With r2SCAN, we obtain for monoclinic Np$_2$InF$_8$ (space group C2/m, monoclinic) a magnetisation of 0.47 T and a spin polarisation at Fermi level of 100 %. Calculations on trigonal Mn$_2$Se$_3$S (space group P-3m1, trigonal) with r²SCAN+rVV10 yield a magnetisation of 0.58 T and a spin polarisation at Fermi level of 83 %. Calculations on tetragonal Ni$_2$CoMgC (space group P4/mmm, tetragonal) with r2SCAN yield a magnetisation of 0.24 T and a spin polarisation at Fermi level of 55 %. With r²SCAN+rVV10, we obtain for monoclinic Pu$_2$MnNa$_3$Te$_6$ (space group C2/m, monoclinic) a magnetisation of 0.44 T and a spin polarisation at Fermi level of 100 %. With r²SCAN+rVV10, we obtain for monoclinic PuHCl$_6$ (space group C2/c, monoclinic) a magnetisation of 0.16 T. Calculations on tetragonal NiMg$_{30}$CaO$_{32}$ (space group P4/mmm, tetragonal) with r²SCAN+U yield a magnetisation of 0.039 T. With r2SCAN, we obtain for ScCoNi2Ga4 (space group R-3m) a magnetisation of 0.14 T and a spin polarisation at Fermi level of 24 %. Calculations on monoclinic VCuRb$_2$I$_6$ (space group C2, monoclinic) with r²SCAN+U+rVV10 yield a magnetisation of 0.064 T. Calculations on orthorhombic Al$_3$Co$_5$ (space group Cmmm, orthorhombic) with r2SCAN yield a magnetisation of 0.76 T and a spin polarisation at Fermi level of 83 %. Calculations on trigonal NpLaCs$_2$S$_4$ (space group P-3m1, trigonal) with r²SCAN+rVV10 yield a magnetisation of 0.19 T. Calculations on Ni2RhIr (space group Cm) with r2SCAN yield a magnetisation of 0.38 T and a spin polarisation at Fermi level of -5 %. With r²SCAN+rVV10, we obtain for RbNp2SbS8 (space group Cm) a magnetisation of 0.23 T.